1. tetragonal Hf8Sn (I4/mmm, No. 139): r²SCAN elastic tensor component C11 182 GPa, elastic tensor component C12 37.1 GPa, elastic tensor component C13 89.7 GPa, elastic tensor component C33 146 GPa, elastic tensor component C44 90.9 GPa, elastic tensor component C66 19.3 GPa
2. orthorhombic ScTiSi2 (Amm2, No. 38): r²SCAN elastic tensor component C11 256 GPa, elastic tensor component C12 93.9 GPa, elastic tensor component C13 42.0 GPa, elastic tensor component C22 195 GPa, elastic tensor component C23 61.8 GPa, elastic tensor component C33 291 GPa
3. Ta5Mn4P4 (I4/m): r²SCAN elastic tensor component C11 347 GPa, elastic tensor component C12 89.4 GPa, elastic tensor component C13 163 GPa, elastic tensor component C33 336 GPa, elastic tensor component C44 156 GPa, elastic tensor component C66 107 GPa
4. tetragonal SrZnGaAl2 (I4mm, No. 107): r²SCAN elastic tensor component C11 126 GPa, elastic tensor component C12 28.5 GPa, elastic tensor component C13 33.2 GPa, elastic tensor component C33 133 GPa, elastic tensor component C44 63.8 GPa, elastic tensor component C66 48.2 GPa
5. triclinic C12H8F12I2N2 (P-1, No. 2): r2SCAN+rVV10 elastic tensor component C45 -2.5 GPa, elastic tensor component C46 -2.1 GPa, elastic tensor component C56 3.1 GPa
6. orthorhombic Ba2NiGe3 (Fmmm, No. 69): r²SCAN elastic tensor component C44 28.5 GPa, elastic tensor component C55 37.2 GPa, elastic tensor component C66 27.8 GPa
7. AgCuGa2Te2Se2 (C2): r2SCAN+rVV10 elastic tensor component C44 28.2 GPa, elastic tensor component C55 14.6 GPa, elastic tensor component C66 30.5 GPa, elastic tensor component C15 0.7 GPa, elastic tensor component C25 0.8 GPa, elastic tensor component C35 0.5 GPa
8. tetragonal Ag2AuGa (P4/mmm, No. 123): r²SCAN elastic tensor component C11 124 GPa, elastic tensor component C12 118 GPa, elastic tensor component C13 90.1 GPa, elastic tensor component C33 129 GPa, elastic tensor component C44 27.9 GPa, elastic tensor component C66 43.3 GPa
9. monoclinic CuInHfSe3 (P2_1/m, No. 11): r²SCAN elastic tensor component C11 40.4 GPa, elastic tensor component C12 16.7 GPa, elastic tensor component C13 32.3 GPa, elastic tensor component C22 96.7 GPa, elastic tensor component C23 24.8 GPa, elastic tensor component C33 70.6 GPa
10. C16H14O6Zn (P21): r2SCAN+rVV10 elastic tensor component C46 -3.1 GPa
11. tetragonal SrCaZnN2 (I4mm, No. 107): r²SCAN elastic tensor component C11 139 GPa, elastic tensor component C12 32.3 GPa, elastic tensor component C13 43.8 GPa, elastic tensor component C33 205 GPa, elastic tensor component C44 25.0 GPa, elastic tensor component C66 53.2 GPa
12. orthorhombic Y2CuO4 (Cmce, No. 64): r²SCAN (remark: elastically unstable) elastic tensor component C44 45.1 GPa, elastic tensor component C55 18.0 GPa, elastic tensor component C66 -9.9 GPa
13. monoclinic La2MnFe2 (C2/m, No. 12): r²SCAN elastic tensor component C46 -5.3 GPa
14. monoclinic LaMg3Ge2 (C2/m, No. 12): r²SCAN elastic tensor component C46 21.5 GPa
15. rhombohedral RhTe6I3 (R-3c, No. 167): r2SCAN+rVV10 elastic tensor component C11 28.5 GPa, elastic tensor component C12 9.7 GPa, elastic tensor component C13 13.0 GPa, elastic tensor component C33 60.1 GPa, elastic tensor component C44 11.4 GPa, elastic tensor component C14 6.9 GPa
16. monoclinic CuAl5Te8 (C2, No. 5): r2SCAN+rVV10 elastic tensor component C46 0.0 GPa
17. triclinic C20H16Br2 (P-1, No. 2): r2SCAN+rVV10 elastic tensor component C45 2.1 GPa, elastic tensor component C46 -0.2 GPa, elastic tensor component C56 1.3 GPa
18. orthorhombic BiInS3 (Pnma, No. 62): r2SCAN+rVV10 elastic tensor component C44 17.9 GPa, elastic tensor component C55 13.2 GPa, elastic tensor component C66 31.0 GPa
19. triclinic K7(P6O18)(NO3)·H2O (P1, No. 1): r²SCAN elastic tensor component C45 -1.2 GPa, elastic tensor component C46 0.4 GPa, elastic tensor component C56 1.6 GPa
20. tetragonal Sc5ZnIn4 (P4/mmm, No. 123): r²SCAN elastic tensor component C11 94.0 GPa, elastic tensor component C12 58.3 GPa, elastic tensor component C13 68.6 GPa, elastic tensor component C33 83.5 GPa, elastic tensor component C44 65.6 GPa, elastic tensor component C66 60.8 GPa
21. monoclinic Sc6PN2S3 (C2/m, No. 12): r²SCAN elastic tensor component C11 243 GPa, elastic tensor component C12 50.3 GPa, elastic tensor component C13 66.2 GPa, elastic tensor component C22 246 GPa, elastic tensor component C23 81.9 GPa, elastic tensor component C33 226 GPa
22. orthorhombic LaYIr2Al (Imm2, No. 44): r²SCAN elastic tensor component C11 190 GPa, elastic tensor component C12 85.3 GPa, elastic tensor component C13 99.1 GPa, elastic tensor component C22 201 GPa, elastic tensor component C23 62.4 GPa, elastic tensor component C33 167 GPa
23. ZnCrSF5 (P1): r2SCAN+U elastic tensor component C44 30.6 GPa, elastic tensor component C55 12.3 GPa, elastic tensor component C66 12.0 GPa, elastic tensor component C14 6.3 GPa, elastic tensor component C15 4.2 GPa, elastic tensor component C16 3.4 GPa
24. tetragonal La2MgAu3Zn4 (P-4m2, No. 115): r²SCAN elastic tensor component C11 96.5 GPa, elastic tensor component C12 71.4 GPa, elastic tensor component C13 75.8 GPa, elastic tensor component C33 108 GPa, elastic tensor component C44 35.2 GPa, elastic tensor component C66 17.8 GPa
25. orthorhombic UIrGe2 (Immm, No. 71): r²SCAN elastic tensor component C11 218 GPa, elastic tensor component C12 67.0 GPa, elastic tensor component C13 117 GPa, elastic tensor component C22 242 GPa, elastic tensor component C23 85.8 GPa, elastic tensor component C33 208 GPa
26. monoclinic FeRuP4 (P2/m, No. 10): r²SCAN elastic tensor component C46 -6.9 GPa
27. orthorhombic FeCoP2 (Pmn2_1, No. 31): r²SCAN elastic tensor component C11 363 GPa, elastic tensor component C12 106 GPa, elastic tensor component C13 142 GPa, elastic tensor component C22 466 GPa, elastic tensor component C23 116 GPa, elastic tensor component C33 400 GPa
28. tetragonal CdIn2GeN4 (I-42m, No. 121): r²SCAN elastic tensor component C11 211 GPa, elastic tensor component C12 122 GPa, elastic tensor component C13 128 GPa, elastic tensor component C33 178 GPa, elastic tensor component C44 94.9 GPa, elastic tensor component C66 88.3 GPa
29. monoclinic TlS2IO8 (C2/m, No. 12): r²SCAN elastic tensor component C11 10.3 GPa, elastic tensor component C12 10.9 GPa, elastic tensor component C13 11.5 GPa, elastic tensor component C22 99.1 GPa, elastic tensor component C23 17.0 GPa, elastic tensor component C33 18.9 GPa
30. Ru5AuAl6 (Immm): r²SCAN elastic tensor component C11 378 GPa, elastic tensor component C12 124 GPa, elastic tensor component C13 131 GPa, elastic tensor component C22 352 GPa, elastic tensor component C23 138 GPa, elastic tensor component C33 369 GPa
31. monoclinic C6H8ClCuN2 (C2/c, No. 15): r2SCAN+rVV10 elastic tensor component C44 4.3 GPa, elastic tensor component C55 8.6 GPa, elastic tensor component C66 6.5 GPa, elastic tensor component C15 0.4 GPa, elastic tensor component C25 0.0 GPa, elastic tensor component C35 -11.7 GPa
32. monoclinic Zr2TiSnO8 (P2, No. 3): r²SCAN elastic tensor component C44 58.3 GPa, elastic tensor component C55 104 GPa, elastic tensor component C66 87.2 GPa, elastic tensor component C15 0.4 GPa, elastic tensor component C25 -11.5 GPa, elastic tensor component C35 -0.3 GPa